With PBE, we obtain for Cr4SiB4 (space group P42/mmc, #131) (spin-unpolarized) a density of 5.94 g/cm³, a cohesive energy of 5.58 eV/atom and a states at Fermi level of 0.60 per eV per atom.

Calculations on BeMnTa (space group Cmcm, #63) with r2SCAN yield a density of 10.66 g/cm³, an energy above competing phases of 45 meV/atom, a cohesive energy of 5.14 eV/atom and a states at Fermi level of 0.58 per eV per atom.

With r2SCAN, we obtain for Pt2MnMg (space group I4/mmm, #139) a density of 12.87 g/cm³, an energy above competing phases of 27 meV/atom, a cohesive energy of 4.88 eV/atom and a states at Fermi level of 0.19 per eV per atom.

With r2SCAN, we obtain for cubic ZrOS a density of 4.94 g/cm³, an energy above competing phases of -31 meV/atom and a cohesive energy of 6.63 eV/atom. When it is measured, the density is 4.87 g/cm³ (cubic).

With r2SCAN, we obtain for RbCsP3 (space group Fmmm, #69) a density of 3.00 g/cm³, an energy above competing phases of 1 meV/atom and a cohesive energy of 2.91 eV/atom.

Calculations on ZrRb2Se3 (space group Cmc21, #36) with PBE yield a density of 3.83 g/cm³, an energy above competing phases of -161 meV/atom and a cohesive energy of 3.97 eV/atom.

With PBE, we obtain for PrSiB3 (space group I-4m2, #119) a density of 5.04 g/cm³, an energy above competing phases of 27 meV/atom and a states at Fermi level of 0.22 per eV per atom.

With LDA, we obtain for Pt2Ba2I (space group P63/mmc, #194) a density of 8.41 g/cm³ and a states at Fermi level of 0.94 per eV per atom.

With r²SCAN+U+rVV10, we obtain for CrCsIBr2 (space group P4/mmm, #123) a density of 4.84 g/cm³, an energy above competing phases of 40 meV/atom and a states at Fermi level of 0.17 per eV per atom.

Calculations on FeK3Te2O9 (space group P63/mmc, #194) with r2SCAN yield a density of 4.80 g/cm³, an energy above competing phases of 7 meV/atom and a cohesive energy of 4.00 eV/atom.

With r2SCAN, we obtain for rhombohedral NaN3 a density of 1.90 g/cm³, an energy above competing phases of -25 meV/atom and a cohesive energy of 3.99 eV/atom. Experiment gives it a density of 1.846 g/cm³ (F5_1, trigonal).

With r2SCAN, we obtain for MoNiP (space group Pnma) a density of 8.46 g/cm³, a cohesive energy of 5.10 eV/atom and a states at Fermi level of 0.706 per eV per atom. In the lab, MoNiP (ordered Fe2P (C22) type, P-62m) shows a density of 8.26 g/cm³ (measured density).

Calculations on CsAuBrCl2 (space group Imm2) with r²SCAN+rVV10 yield a density of 5.25 g/cm³ and a cohesive energy of 2.96 eV/atom.

Calculations on LuReO2N2 (space group Cmcm) with PBE yield a density of 7.36 g/cm³.

Calculations on AlB2 (space group P6/mmm, #191) with r2SCAN yield a density of 3.19 g/cm³, a cohesive energy of 5.36 eV/atom and a states at Fermi level of 0.12 per eV per atom. In the lab, it shows a density of 3.19 g/cm³ (hexagonal, X-ray).

Calculations on InSe (space group Pnnm, #58) with r²SCAN+rVV10 yield a density of 6.12 g/cm³, an energy above competing phases of 16 meV/atom and a cohesive energy of 3.31 eV/atom. In the lab, InSe (rhombohedral, R3m) shows a density of 5.53 g/cm³.